Ta2W2Ru (I4/mmm) by r2SCAN => Drude plasma energy ħΩ_p 4.73 eV, Fermi-surface rms average of v_F 4.61 ×10⁵ m/s, bulk resistivity × electron mean free path 12.1 ×10⁻¹⁶ Ω m², lowest plasma frequency ω_p 4.25 eV, maximum plasma frequency 4.95 eV, product of resistivity and electron mean free path along the most favourable axis 10.9 ×10⁻¹⁶ Ω m²
tetragonal Y₂Rh₅InGa₂ (P4/mbm, No. 127) by r2SCAN => Drude plasma energy ħΩ_p 3.63 eV, Fermi-surface rms average of v_F 4.27 ×10⁵ m/s, bulk resistivity × electron mean free path 17.9 ×10⁻¹⁶ Ω m², lowest plasma frequency ω_p 2.58 eV, maximum plasma frequency 5.13 eV, product of resistivity and electron mean free path along the most favourable axis 9.98 ×10⁻¹⁶ Ω m²
hexagonal Mg₃Rh₂AgIn₃ (P6̄2m, No. 189) by r2SCAN => Drude plasma energy ħΩ_p 4.46 eV, Fermi-surface rms average of v_F 5.97 ×10⁵ m/s, bulk resistivity × electron mean free path 16.2 ×10⁻¹⁶ Ω m², lowest plasma frequency ω_p 3.86 eV, maximum plasma frequency 4.73 eV, product of resistivity and electron mean free path along the most favourable axis 15.8 ×10⁻¹⁶ Ω m²
tetragonal Ti₂NbGa (P4/mmm, No. 123) by r2SCAN => Drude plasma energy ħΩ_p 3.69 eV, Fermi-surface rms average of v_F 2.82 ×10⁵ m/s, bulk resistivity × electron mean free path 10.8 ×10⁻¹⁶ Ω m², lowest plasma frequency ω_p 3.24 eV, maximum plasma frequency 4.46 eV, product of resistivity and electron mean free path along the most favourable axis 7.99 ×10⁻¹⁶ Ω m²
tetragonal La₅Sc₄Ge₄ (I4/m, No. 87) by r2SCAN => Drude plasma energy ħΩ_p 1.71 eV, Fermi-surface rms average of v_F 2.07 ×10⁵ m/s, bulk resistivity × electron mean free path 40.6 ×10⁻¹⁶ Ω m², lowest plasma frequency ω_p 1.13 eV, maximum plasma frequency 2.49 eV, product of resistivity and electron mean free path along the most favourable axis 21.7 ×10⁻¹⁶ Ω m²
tetragonal Ba₂MgPd₄In₃ (P4̄m2, No. 115) by r2SCAN => Drude plasma energy ħΩ_p 4.26 eV, Fermi-surface rms average of v_F 5.53 ×10⁵ m/s, bulk resistivity × electron mean free path 16.1 ×10⁻¹⁶ Ω m², lowest plasma frequency ω_p 3.61 eV, maximum plasma frequency 4.55 eV, product of resistivity and electron mean free path along the most favourable axis 13.9 ×10⁻¹⁶ Ω m²
Mg2Cu3Si (P63/mmc) by r2SCAN => Drude plasma energy ħΩ_p 5.32 eV, Fermi-surface rms average of v_F 8.48 ×10⁵ m/s, bulk resistivity × electron mean free path 15.0 ×10⁻¹⁶ Ω m², lowest plasma frequency ω_p 4.58 eV, maximum plasma frequency 6.57 eV, product of resistivity and electron mean free path along the most favourable axis 9.74 ×10⁻¹⁶ Ω m²
Ca2Ga2Al (C2/m) by r2SCAN => Drude plasma energy ħΩ_p 3.04 eV, Fermi-surface rms average of v_F 4.57 ×10⁵ m/s, bulk resistivity × electron mean free path 26.0 ×10⁻¹⁶ Ω m², lowest plasma frequency ω_p 2.16 eV, maximum plasma frequency 4.02 eV, product of resistivity and electron mean free path along the most favourable axis 15.0 ×10⁻¹⁶ Ω m²